First-principles data

* LaCoGe6 (P4/mmm, #123): r2SCAN unit-cell volume (8 atoms) 154.2 Å³, volume per atom 19.27 Å³
* La2Zn3Hg3Si2 (C2, #5): SevenNet-0 (machine-learned potential) volume of the unit cell 435.6 Å³, number of formula units Z 2
* Nb3Be2 (P4/mbm): PBE unit cell volume 142.8 Å³, number of formula units Z 2
* Pb3HfTiMnO9 (P3m1, #156): PBEsol volume of the conventional unit cell (15 atoms) 184.1 Å³, volume per atom 12.27 Å³
* In6Ga4As3P3Sb4 (C222): PBEsol (remark: doubtful: it relaxed to a cell whose proportions differ from the given one's by over 8%) unit cell volume 1099 Å³, number of atoms in the cell 40
* U3ReO12 (Im-3m): MACE-MPA-0 (machine-learned potential) unit cell volume 551.1 Å³, number of atoms in the cell 32
* La2Zn3Ga2 (C2/m, #12): PBEsol unit cell volume 289.6 Å³, number of formula units Z 2
* VPdSi2 (P4/mmm, #123): PET-OMAD-S (machine-learned potential) unit cell volume (Z = 1) 52.29 Å³, volume per atom 13.07 Å³
* Mg2TiSiO6 (R3, #146): PBE volume of the unit cell (hexagonal axes) 292.6 Å³, number of atoms in the cell 30
* MgCd2HgSeTe3 (Cm, #8): PBEsol cell volume V 519.6 Å³, number of formula units Z 2, volume per atom 32.47 Å³
* AgInS2 (silver indium sulfide) (Fd-3m, #227): HSE06 unit-cell volume 1277 Å³, number of atoms in the cell 64
* ordered CdSe0.25S0.75 (P-43m, #215): MACE-MPA-0 (machine-learned potential) unit cell volume 217.8 Å³, number of atoms in the cell 8
* CsTlIn2I4 (P2/m, #10): SevenNet-l3i5 (machine-learned potential) unit cell volume (Z = 1) 383.2 Å³
* TiNb2VN4 (Pmm2, #25): r2SCAN unit-cell volume (Z = 1) 78.87 Å³
* Ti2TaAl5 (Pmm2, #25): rev-vdW-DF2 conventional cell volume (Z = 1) 127.7 Å³, volume per atom 15.96 Å³
* ordered Mg0.5Zn0.5O (P-4m2, #115): SevenNet-0 (machine-learned potential) unit cell volume (4 atoms) 49.52 Å³